crystal & symmetry & case & method & remark & result & observed \\
\hline
CuPSiTi & P4/nmm & - & r2SCAN & metallic, and in good metals electrons carry most of the heat & bulk-to-shear modulus ratio 1.57; longitudinal wave velocity 7.16 km s⁻¹; transverse acoustic velocity 4.20 km s⁻¹; average speed of sound 4.66 km s⁻¹; Debye temperature (Θ$_{D}$) 581 K; minimum lattice thermal conductivity 1.5 W/(m·K) & - \\
Fm$\bar{3}$m NaBr(100) deposited on R$\bar{3}$ CaPtF$_{6}$(11$\bar{2}$0) & - & - & r2SCAN+rVV10 with HSE06 band edges & - & VBM of NaBr relative to CaPtF$_{6}$ 2.01 eV; CBM of NaBr relative to CaPtF$_{6}$ 2.71 eV & - \\
Ba5Ta4O15 & P-3m1 & - & HSE06 & - & theoretical E$_{g}$ (direct) 4.67 eV; volumetric mass density 7.96 g/cm^3; signed distance to the hull of all other phases (positive above) -22 meV atom⁻¹ & - \\
K3Li3As2 & R-3m & - & r2SCAN+rVV10 & - & main component V$_{zz}$ of the EFG tensor at Li -0.44 ×10²¹ V/m²; electric field gradient asymmetry η at the lithium nucleus 0.04; absolute value of eQV_zz/h at the lithium nucleus 0.429 MHz; maximum lithium nuclear quadrupole resonance (NQR) frequency 0.215 MHz; main component V$_{zz}$ of the EFG tensor at As -2.40 ×10²¹ V/m²; electric field gradient asymmetry η at the arsenic nucleus 0.00 & - \\
FeIn(AsO4)2 (100) surface & I-4m2, No. 119 & top layer 2 O, then FeInAs2O4 & r2SCAN+U & - & surface energy σ 0.6 J m⁻² & - \\
CdCu$_{2}$F$_{9}$Tl$_{3}$ & C2 & - & r2SCAN+U & - & magnitude of the spin contribution to the copper magnetic moment in the presence of SOC 0.80 μB & - \\
Ge$_{3}$La$_{3}$Y$_{2}$ & P6$_{3}$/mcm & - & r2SCAN & - & mean-field transition temperature T$_{MF}$ 296 K; Curie–Weiss temperature 272 K; bandwidth of spin-wave excitations 879 meV & - \\
Mg2SnO4 & Cmmm & - & HSE06 & - & theoretical energy gap 4.8 eV & - \\
C$_{4}$H$_{7}$O$_{2}$N & P2$_{1}$ & - & r2SCAN+rVV10 & - & energy above the hull (EAH) 192 meV atom⁻¹; cohesive energy 4.49 eV atom⁻¹; volumetric mass density 1.47 g/cm^3 & - \\
In2Ti2O7 & C2/m & electrons & r2SCAN + SOC & - & S at carrier concentration 1e+18 cm⁻³ and T = 300 K -676 uV/K; S at carrier concentration 1e+19 cm⁻³ and T = 300 K -478 uV/K; S at carrier concentration 1e+20 cm⁻³ and T = 300 K -288 uV/K; S at carrier concentration 1e+21 cm⁻³ and T = 300 K -118 uV/K & - \\
gamma-O$_{2}$Te & P2$_{1}$2$_{1}$2$_{1}$ & substitutional Cl impurity at the O site (Cl$_{\mathrm{O}}$), at (0.17, 0.25, 0.22), Wyckoff 4a & r2SCAN with HSE06 band edges & - & trap level E$_{t}$ − E$_{v}$ (1+/0) 2.86 eV; trap depth E$_{c}$ − E$_{t}$ (1+/0) 1.38 eV; trap level E$_{t}$ − E$_{v}$ (0/1-) 3.04 eV; trap depth E$_{c}$ − E$_{t}$ (0/1-) 1.21 eV & - \\
BaSe$_{3}$Zr & Cmmm & - & HSE06 & - & theoretical direct gap E$_{g}$,dir 0.928 eV & - \\
EuO$_{4}$Se & Cmcm & - & r2SCAN & - & orbital-resolved DOS at E$_{F}$ for Eu 5d (eV⁻¹ per Eu atom) 0.002; orbital-resolved DOS at E$_{F}$ for Eu 4f (eV⁻¹ per Eu atom) 1.40; orbital-resolved DOS at E$_{F}$ for Se 4p (eV⁻¹ per Se atom) 0.002; orbital-resolved DOS at E$_{F}$ for O 2p (eV⁻¹ per O atom) 0.005 & - \\
PbWF6 & Fm-3m & - & PBEsol & - & lowest zone-center optical phonon frequency (negative if imaginary) -27.18 1/cm & - \\
Co$_{2}$O$_{4}$Si & Fd$\bar{3}$m & - & r2SCAN+U shifted to the HSE06 gap & - & long-wavelength refractive index 1.90; ε$_{∞}$ 3.62; refractive index n (λ = 589 nm) 1.94; reciprocal dispersive power 37; direct absorption edge (α = 1 μm⁻¹) 4.06 eV; theoretical optical absorption onset relative to E$_{g}$ 0.43 eV & Co2O4Si (beta (modified spinel), Imma): refractive index 1.93 (at 589 nm, middle principal value) \\
B$_{3}$H$_{15}$NY & Cmc2$_{1}$ & free carriers (electrons) & HSE06 + SOC & - & maximum power factor per unit relaxation time (PF/τ) at 300 K 9.3 ×10¹⁰ W/(m K² s); maximum power factor per unit relaxation time (PF/τ) at 600 K 19 ×10¹⁰ W/(m K² s); maximum power factor per unit relaxation time (PF/τ) at 900 K 28 ×10¹⁰ W/(m K² s) & - \\
η-Cu$_{2}$In & - & (11$\bar{2}$3)-oriented surface, CuIn termination above Cu & r2SCAN & - & work function Φ 4.3 eV & - \\
rock-salt HRb & - & - & r2SCAN+rVV10 and r2SCAN & - & electron Fröhlich parameter α$_{e}$ 1.98; stabilisation energy of the electron polaron 193 meV; electron polaron effective mass 0.72 m_0; hole Fröhlich coupling constant 3.05; hole-polaron binding energy E$_{b}$ 302 meV; hole effective mass including the polaron correction 2.3 m_0 & - \\
HfTaO$_{x}$ glass (Hf:Ta = 89:11) & - & - & r2SCAN+rVV10 & a learned potential made the glass & gravimetric density 9.351 g/cm^3; Young modulus 142.653 GPa; mean cation coordination number 6.406; bond length averaged over all bonds 2.097 Å; formation energy per atom (E$_{form}$) -3.637 eV atom⁻¹ & - \\
CaCuGe2O6 & C2/c & - & r2SCAN+U & - & lowest Γ-point optical vibrational wavenumber 87 1/cm & - \\
CsGdMnTe$_{3}$ & Cmcm & - & r2SCAN+rVV10 shifted to the HSE06 gap & - & long-wavelength refractive index 2.50; ε$_{∞}$ 6.26; refractive index n (λ = 589 nm) 2.84; birefringence in the long-wavelength limit 0.215; Δn at 589 nm 0.423; direct absorption edge (α = 1 μm⁻¹) 2.45 eV & - \\
BiO$_{3}$Sc & Pnma & - & r2SCAN & - & theoretical E$_{g}$ (direct) 3.38 eV; theoretical fundamental gap including spin–orbit effects 2.90 eV & - \\
Fe$_{4}$PdPt$_{3}$ & Pmmm & - & r2SCAN & - & elastic shear modulus 83.6 GPa; Young modulus 221 GPa; transverse contraction ratio 0.32; volumetric mass density 13.7 g/cm^3; hydrostatic bulk modulus 207 GPa; universal anisotropy 0.89 & - \\
YCo2Ni2Sn & Cmmm & - & PBEsol & - & energy of mixing ΔE$_{mix}$ (reference states: YNi$_{4}$Sn and YCo$_{4}$Sn, both in space group Cmmm) 46.26 meV atom⁻¹; Poisson's ratio (Voigt–Reuss–Hill average) 0.300; polycrystalline longitudinal elastic wave velocity v$_{l}$ 5.336 km s⁻¹; speed of sound (shear waves, polycrystal) 2.852 km s⁻¹; elastic Debye temperature θ$_{D}$ 387.3 K & - \\